Simulation summary

MgCdS$_{2}$ (space group I4$_{1}$/amd) was studied in MACE-MPA-0 (machine-learned potential), where its conventional cell volume equals 311.5 Å³ and its number of formula units Z equals 4. ZrVRu2 (space group P4/mmm) was studied in DFT-HSE06, where its conventional cell volume equals 61.82 Å³, its number of formula units Z equals 1 and its volume per atom equals 15.45 Å³. V4O7 (space group P-1) was studied in DFT-PBE, where its conventional cell volume (Z = 2) equals 224.2 Å³. Within DFT-HSE06, CuSnPTe (space group R3m) is found to have a conventional cell volume (hexagonal axes) of 308.9 Å³ and a number of atoms in the cell of 12. Within r2SCAN+rVV10, MnPt$_{8}$ (space group I4/mmm) is found to have a conventional cell volume of 269.2 Å³ and a number of formula units Z of 2. Ca3GaN3 (space group P4/mmm) was studied in MS0, where its conventional cell volume (7 atoms) equals 115.0 Å³ and its volume per atom equals 16.43 Å³. Fe4Co (space group R-3m) was studied in MEAM (force field), where its conventional cell volume (hexagonal axes) equals 174.7 Å³ and its number of formula units Z equals 3. BaAg2SnS4 (space group I222) was studied in DFT-HSE06, where its conventional cell volume (Z = 2) equals 410.1 Å³. Ca$_{3}$PBr$_{3}$ (space group Pm-3m) was studied in PET-OMAD-S (machine-learned potential), where its conventional cell volume equals 195.0 Å³ and its number of atoms in the cell equals 7. Within DFT-r2SCAN, SrAu2AgZn2 (space group P-3m1) is found to have a conventional cell volume (Z = 1) of 124.2 Å³. Within r2SCAN+rVV10, BaTaO$_{2}$N (space group Cmcm) is found to have a conventional cell volume of 295.2 Å³ and a number of formula units Z of 4. Within DFT-r2SCAN, MgGa2N2 (space group R-3m) is found to have a conventional cell volume (hexagonal axes) of 174.3 Å³ and a number of atoms in the cell of 15. MgZn$_{2}$Ge$_{3}$As$_{6}$ (space group C2) was studied in DFT-HSE06, where its conventional cell volume (Z = 2) equals 561.2 Å³. Within PET-OMat-S (machine-learned potential), Ga$_{7}$N$_{2}$P$_{2}$Sb$_{3}$ (space group R3m) is found to have a conventional cell volume (hexagonal axes, Z = 3) of 911.7 Å³. Within PET-OMat-S (machine-learned potential), TiWZn$_{6}$ (space group P4/mmm) is found to have a conventional cell volume (8 atoms) of 117.7 Å³. NdPt$_{3}$Be$_{2}$ (space group Cmmm) was studied in DFT-r2SCAN, where its conventional cell volume (Z = 2) equals 191.9 Å³ and its volume per atom equals 15.99 Å³. CsRb3Se2 (space group P-4m2) was studied in HSEsol, where its conventional cell volume (6 atoms) equals 260.4 Å³. Within DFT-PBEsol, BaPbBO3Br (space group P3) is found to have a conventional cell volume of 155.9 Å³ and a number of formula units Z of 1. Within r2SCAN+U+rVV10, Fe$_{2}$InI$_{8}$ (space group Cm) is found to have a conventional cell volume of 856.7 Å³, a number of atoms in the cell of 22 and a volume per atom of 38.94 Å³. CrFe4 (space group I4/mmm) was studied in DFT-PBEsol, where its conventional cell volume (Z = 2) equals 109.5 Å³ and its volume per atom equals 10.95 Å³. NaAgF$_{2}$ (space group P6$_{3}$/mmc) was studied in DFT-PBEsol, where its conventional cell volume equals 105.2 Å³, its number of atoms in the cell equals 8 and its volume per atom equals 13.15 Å³. Within DFT-r2SCAN, Y$_{2}$AgCuO$_{4}$ (space group C2/m) is found to have a conventional cell volume of 507.8 Å³ and a number of formula units Z of 4. Ca2Hf7O16 (space group R-3) was studied in DFT-HSE06, where its conventional cell volume (hexagonal axes, 75 atoms) equals 915.0 Å³. Within DFT-r2SCAN, Ca2TaTe4 (space group P-1) is found to have a conventional cell volume (Z = 11) of 2438 Å³.